| compound | functional | work of separation [J/m²] | shortest distance across [Å] | contact potential [eV] |
|---|---|---|---|---|
| Hf3AlN(001) grown on Ti2AlC(0001) | r2SCAN+rVV10 | 3.57 | 2.69 | -0.92 |